Calculations on Ca2SnSbO6 [P2_1/m] with r²SCAN yield a states at the Fermi level per eV per atom of its element (Ca 3d) of 0.011, a states at the Fermi level per eV per atom of its element (Sn 5s) of 0.030, a states at the Fermi level per eV per atom of its element (Sn 5p) of 0.025, a states at the Fermi level per eV per atom of its element (Sb 5s) of 0.32, a states at the Fermi level per eV per atom of its element (Sb 5p) of 0.031 and a states at the Fermi level per eV per atom of its element (O 2p) of 0.069.
Calculations on Mg2SnPb3As4 [Pm] with PBEsol yield a density of 7.145 g/cm³, a mean distance to the nearest neighbour of 2.785 Å, a lattice constant a of 7.085 Å, a lattice constant b of 4.099 Å, a lattice constant c of 9.036 Å and a β of the conventional cell of 105.4 °.